First-principles data

vacancy-ordered double perovskite cesium hexabromotellurate by mBEEF => unit-cell volume 1430 Å³, number of atoms in the cell 36, volume per atom 39.72 Å³
Zr2Pt2SSe7 (No. 156) by PBE+D3(BJ) => cell volume 263.3 Å³, number of formula units Z 1
Ga8TeSe7 (P3m1) by r2SCAN+D3(BJ) => unit cell volume (16 atoms) 404.8 Å³
ZrHg (No. 123) by r²SCAN => volume of the unit cell (Z = 1) 42.70 Å³, volume per atom 21.35 Å³
Ti5CuIn3 (No. 193) by PBE => volume of the unit cell (18 atoms) 329.9 Å³
Pt4Ge5 (P21/m) by r²SCAN => unit cell volume 313.9 Å³, number of atoms in the cell 18, volume per atom 17.44 Å³
zirconium silicon sulfide (No. 129) by PET-OMat-S+D3(BJ) (machine-learned potential) => cell volume 99.26 Å³, number of atoms in the cell 6, volume per atom 16.54 Å³
RbCrS2O8 (No. 147) by OFR2 => volume of the conventional unit cell (12 atoms) 162.3 Å³
ZnBe3Te4 (No. 215) by r2SCAN+rVV10 => unit cell volume 190.5 Å³, number of atoms in the cell 8
Ti6InSn (No. 187) by MACE-MPA-0 (machine-learned potential) => unit cell volume 144.1 Å³, number of formula units Z 1
Ti3Te5 (No. 2) by r2SCAN+rVV10 => unit cell volume (16 atoms) 414.7 Å³
Ag2IBr (No. 44) by GFN1-xTB (tight binding) => volume of the unit cell 865.7 Å³, number of formula units Z 8
Bi3Sb5 (No. 160) by PBE => unit cell volume (hexagonal axes) 813.5 Å³, number of formula units Z 3
BaTi3(BO3)4 (No. 5) by r2SCAN+U => unit-cell volume (40 atoms) 434.4 Å³
HgZn2SeTe2 (No. 44) by PBEsol => unit cell volume 337.9 Å³, number of atoms in the cell 12
YC6Te2 (P-3m1) by r2SCAN+rVV10 => cell volume V (9 atoms) 168.1 Å³
K2HfH2F4 (Amm2) by LDA => volume of the unit cell 217.4 Å³, number of formula units Z 2, volume per atom 12.08 Å³
HfZrN2 (P-6m2) by PET-OMat-S (machine-learned potential) => unit-cell volume (4 atoms) 47.75 Å³
CaCd2ZnO4 (No. 74) by HSE06 => unit cell volume (32 atoms) 396.9 Å³
CoRh2CuAl8 (Cmmm) by MACE-MPA-0 (machine-learned potential) => unit cell volume 389.6 Å³, number of formula units Z 2
In2HfGeTe6 (P-3) by r2SCAN+rVV10 => unit cell volume 1939 Å³, number of formula units Z 6
TiTa2NbC4 (No. 123) by PBEsol => unit-cell volume 85.82 Å³, number of atoms in the cell 8
Na7BiO6 (No. 146) by MACE-MPA-0 (machine-learned potential) => conventional cell volume (hexagonal axes, Z = 3) 606.1 Å³
Pb2HfZrO6 (No. 25) by SevenNet-0 (machine-learned potential) => cell volume V 148.9 Å³, number of formula units Z 1, volume per atom 14.89 Å³